First-principles data

ZnVTi₄ (C2/m, monoclinic) | r²SCAN | mean field temperature 544 K | Curie Weiss temperature -544 K